Within r2SCAN+rVV10, rhombohedral Na<sub>4</sub>Bi<sub>3</sub>InTe<sub>8</sub> (R-3m) is found to have a 6s orbital population per Bi atom (occupied states) of 2.0, a bismuth 6s band centre (filled states only, valence band top at zero) of -10.23 eV, a 6p orbital population per Bi atom (occupied states) of 2.5, a 5s orbital population per In atom (occupied states) of 1.1, an indium 5s band centre (filled states only, valence band top at zero) of -5.30 eV and a 5p orbital population per In atom (occupied states) of 1.7.
Li2Y2USe6 (C2/m) was studied in r2SCAN+rVV10, where its 4d orbital population per Y atom (occupied states) equals 1.8, its 6d orbital population per U atom (occupied states) equals 2.4, its 5f orbital population per U atom (occupied states) equals 2.9, its uranium 5f band centre (filled states only, valence band top at zero) equals -0.60 eV, its 4p orbital population per Se atom (occupied states) equals 4.7 and its selenium 4p band centre (filled states only, valence band top at zero) equals -2.41 eV.
monoclinic C3H2AgN3O3 (#14) was studied in r2SCAN+rVV10, where its 2p orbital population per N atom (occupied states) equals 3.2, its nitrogen 2p band centre (filled states only, valence band top at zero) equals -5.60 eV, its 1s orbital population per H atom (occupied states) equals 0.5 and its hydrogen 1s band centre (filled states only, valence band top at zero) equals -8.16 eV.
Within DFT (r2SCAN), rhombohedral LaHf<sub>2</sub>Ni<sub>9</sub> (R-3m) is found to have a 5d orbital population per La atom (occupied states) of 2.7, a normalized first moment of the occupied La 5d projected density of states about E<sub>F</sub> of -2.85 eV, a 4f orbital population per La atom (occupied states) of 0.3, a normalized first moment of the occupied La 4f projected density of states about E<sub>F</sub> of -1.82 eV, a 5d orbital population per Hf atom (occupied states) of 3.1 and a normalized first moment of the occupied Hf 5d projected density of states about E<sub>F</sub> of -2.92 eV.
Within DFT (r2SCAN), orthorhombic CaCuScTeSe<sub>2</sub> (Cmcm) is found to have a 3d orbital population per Cu atom (occupied states) of 9.8, a copper 3d band centre (filled states only, valence band top at zero) of -2.72 eV, a 3d orbital population per Sc atom (occupied states) of 1.7, a 5s orbital population per Te atom (occupied states) of 1.8, a tellurium 5s band centre (filled states only, valence band top at zero) of -11.60 eV and a 5p orbital population per Te atom (occupied states) of 4.9.
Within r2SCAN+U+rVV10, monoclinic Fe<sub>2</sub>CrCl<sub>8</sub> (Cm) is found to have a 3d orbital population per Fe atom (occupied states) of 6.0, an iron 3d band centre (filled states only, valence band top at zero) of -5.12 eV, a 3d orbital population per Cr atom (occupied states) of 4.5, a chromium 3d band centre (filled states only, valence band top at zero) of -3.23 eV, a 3p orbital population per Cl atom (occupied states) of 5.5 and a chlorine 3p band centre (filled states only, valence band top at zero) of -3.01 eV.
Within r2SCAN+rVV10, C18H34MnN4O14 (P-1) is found to have a 2p orbital population per C atom (occupied states) of 2.4, a carbon 2p band centre (filled states only, valence band top at zero) of -6.65 eV, a 2p orbital population per O atom (occupied states) of 4.9 and an oxygen 2p band centre (filled states only, valence band top at zero) of -5.45 eV.
rhombohedral K<sub>3</sub>Ag<sub>3</sub>CdBr<sub>8</sub> (R-3m) was studied in r2SCAN+rVV10, where its 3p orbital population per K atom (occupied states) equals 6.0, its potassium 3p band centre (filled states only, valence band top at zero) equals -12.73 eV, its 4d orbital population per Ag atom (occupied states) equals 9.9, its silver 4d band centre (filled states only, valence band top at zero) equals -1.82 eV, its 4d orbital population per Cd atom (occupied states) equals 10 and its cadmium 4d band centre (filled states only, valence band top at zero) equals -7.70 eV.
Within DFT (r2SCAN), Y2Ni4ZnP3 (P-4m2) is found to have a 4d orbital population per Y atom (occupied states) of 2.4, a normalized first moment of the occupied Y 4d projected density of states about E<sub>F</sub> of -3.15 eV, a 3d orbital population per Ni atom (occupied states) of 8.9, a normalized first moment of the occupied Ni 3d projected density of states about E<sub>F</sub> of -2.29 eV, a 3d orbital population per Zn atom (occupied states) of 9.9 and a normalized first moment of the occupied Zn 3d projected density of states about E<sub>F</sub> of -7.72 eV.
ScHf4N4 (I4/m) was studied in DFT (r2SCAN), where its 3d orbital population per Sc atom (occupied states) equals 1.8, its normalized first moment of the occupied Sc 3d projected density of states about E<sub>F</sub> equals -2.53 eV, its 5d orbital population per Hf atom (occupied states) equals 2.5, its normalized first moment of the occupied Hf 5d projected density of states about E<sub>F</sub> equals -3.95 eV, its 2p orbital population per N atom (occupied states) equals 4.1 and its normalized first moment of the occupied N 2p projected density of states about E<sub>F</sub> equals -5.63 eV.
tetragonal BaIrSnGe (P4/nmm) was studied in DFT (r2SCAN), where its 5p orbital population per Ba atom (occupied states) equals 6.0, its normalized first moment of the occupied Ba 5p projected density of states about E<sub>F</sub> equals -13.97 eV, its 5d orbital population per Ir atom (occupied states) equals 8.1, its normalized first moment of the occupied Ir 5d projected density of states about E<sub>F</sub> equals -3.01 eV, its 5s orbital population per Sn atom (occupied states) equals 1.5 and its normalized first moment of the occupied Sn 5s projected density of states about E<sub>F</sub> equals -7.01 eV.
Within DFT (r2SCAN), tetragonal Ba<sub>5</sub>In<sub>2</sub>As (I4/mcm) is found to have a 4s orbital population per As atom (occupied states) of 1.9, a normalized first moment of the occupied As 4s projected density of states about E<sub>F</sub> of -9.82 eV, a 4p orbital population per As atom (occupied states) of 4.9 and a normalized first moment of the occupied As 4p projected density of states about E<sub>F</sub> of -1.87 eV.
Within DFT (r2SCAN), orthorhombic Ta<sub>4</sub>Mo<sub>3</sub>Pt (Pmmm) is found to have a 5d orbital population per Ta atom (occupied states) of 3.8, a normalized first moment of the occupied Ta 5d projected density of states about E<sub>F</sub> of -2.55 eV, a 4d orbital population per Mo atom (occupied states) of 5.4, a normalized first moment of the occupied Mo 4d projected density of states about E<sub>F</sub> of -2.21 eV, a 5d orbital population per Pt atom (occupied states) of 8.7 and a normalized first moment of the occupied Pt 5d projected density of states about E<sub>F</sub> of -4.67 eV.
rhombohedral Nb<sub>3</sub>Fe<sub>8</sub>Cu (R3m) was studied in DFT (r2SCAN), where its 4d orbital population per Nb atom (occupied states) equals 4.4, its normalized first moment of the occupied Nb 4d projected density of states about E<sub>F</sub> equals -2.56 eV, its 3d orbital population per Fe atom (occupied states) equals 6.8, its normalized first moment of the occupied Fe 3d projected density of states about E<sub>F</sub> equals -2.58 eV, its 3d orbital population per Cu atom (occupied states) equals 9.7 and its normalized first moment of the occupied Cu 3d projected density of states about E<sub>F</sub> equals -2.93 eV.
Within r2SCAN+rVV10, tetragonal Cs<sub>2</sub>RbPb<sub>2</sub>Cl<sub>7</sub> (I4/mmm) is found to have a 6p orbital population per Pb atom (occupied states) of 1.3, a 3p orbital population per Cl atom (occupied states) of 5.6 and a chlorine 3p band centre (filled states only, valence band top at zero) of -2.60 eV.
Within DFT (r2SCAN), tetragonal LaYRu<sub>4</sub>P<sub>4</sub> (P4/mmm) is found to have a 4d orbital population per Ru atom (occupied states) of 7.4, a normalized first moment of the occupied Ru 4d projected density of states about E<sub>F</sub> of -3.27 eV, a 3p orbital population per P atom (occupied states) of 3.4 and a normalized first moment of the occupied P 3p projected density of states about E<sub>F</sub> of -5.16 eV.
Y6Ag5Ga (Cmmm) was studied in DFT (r2SCAN), where its 4d orbital population per Y atom (occupied states) equals 2.1, its normalized first moment of the occupied Y 4d projected density of states about E<sub>F</sub> equals -1.99 eV, its 4d orbital population per Ag atom (occupied states) equals 9.7, its normalized first moment of the occupied Ag 4d projected density of states about E<sub>F</sub> equals -5.26 eV, its 4s orbital population per Ga atom (occupied states) equals 1.2 and its normalized first moment of the occupied Ga 4s projected density of states about E<sub>F</sub> equals -6.32 eV.
tetragonal NbNi<sub>2</sub>B<sub>2</sub> (I4/mmm) was studied in DFT (r2SCAN), where its 4d orbital population per Nb atom (occupied states) equals 4.1, its normalized first moment of the occupied Nb 4d projected density of states about E<sub>F</sub> equals -3.47 eV, its 3d orbital population per Ni atom (occupied states) equals 8.7, its normalized first moment of the occupied Ni 3d projected density of states about E<sub>F</sub> equals -2.87 eV, its 2p orbital population per B atom (occupied states) equals 2.7 and its normalized first moment of the occupied B 2p projected density of states about E<sub>F</sub> equals -4.53 eV.
tetragonal La<sub>2</sub>Ir<sub>4</sub>InGa<sub>3</sub> (P-4m2) was studied in DFT (r2SCAN), where its 5d orbital population per La atom (occupied states) equals 1.9, its normalized first moment of the occupied La 5d projected density of states about E<sub>F</sub> equals -2.94 eV, its 4f orbital population per La atom (occupied states) equals 0.2, its normalized first moment of the occupied La 4f projected density of states about E<sub>F</sub> equals -1.98 eV, its 5d orbital population per Ir atom (occupied states) equals 8.1 and its normalized first moment of the occupied Ir 5d projected density of states about E<sub>F</sub> equals -2.53 eV.
cubic Fe<sub>9</sub>Rh<sub>7</sub> (Pm-3m) was studied in DFT (r2SCAN), where its 3d orbital population per Fe atom (occupied states) equals 6.5, its normalized first moment of the occupied Fe 3d projected density of states about E<sub>F</sub> equals -3.77 eV, its 4d orbital population per Rh atom (occupied states) equals 8.4 and its normalized first moment of the occupied Rh 4d projected density of states about E<sub>F</sub> equals -3.37 eV.
rhombohedral Y<sub>3</sub>FeCo<sub>6</sub>Ni<sub>2</sub> (R-3m) was studied in DFT (r2SCAN), where its 4d orbital population per Y atom (occupied states) equals 2.4, its normalized first moment of the occupied Y 4d projected density of states about E<sub>F</sub> equals -2.52 eV, its 3d orbital population per Fe atom (occupied states) equals 6.7, its normalized first moment of the occupied Fe 3d projected density of states about E<sub>F</sub> equals -3.02 eV, its 3d orbital population per Co atom (occupied states) equals 7.8 and its normalized first moment of the occupied Co 3d projected density of states about E<sub>F</sub> equals -2.52 eV.
monoclinic In<sub>5</sub>GaI<sub>6</sub> (C2/m) was studied in r2SCAN+rVV10, where its 5s orbital population per In atom (occupied states) equals 1.9, its indium 5s band centre (filled states only, valence band top at zero) equals -3.50 eV, its 5p orbital population per In atom (occupied states) equals 1.0, its 4s orbital population per Ga atom (occupied states) equals 2.0, its gallium 4s band centre (filled states only, valence band top at zero) equals -4.37 eV and its 4p orbital population per Ga atom (occupied states) equals 1.1.
orthorhombic SrCu<sub>2</sub>GaAl<sub>2</sub> (Cmcm) was studied in DFT (r2SCAN), where its 3d orbital population per Cu atom (occupied states) equals 9.7, its normalized first moment of the occupied Cu 3d projected density of states about E<sub>F</sub> equals -3.79 eV, its 4s orbital population per Ga atom (occupied states) equals 1.1, its normalized first moment of the occupied Ga 4s projected density of states about E<sub>F</sub> equals -7.14 eV, its 4p orbital population per Ga atom (occupied states) equals 2.7 and its normalized first moment of the occupied Ga 4p projected density of states about E<sub>F</sub> equals -3.44 eV.
Sc2Ir4AlSi3 (P-4m2) was studied in DFT (r2SCAN), where its 3p orbital population per Si atom (occupied states) equals 2.9 and its normalized first moment of the occupied Si 3p projected density of states about E<sub>F</sub> equals -4.49 eV.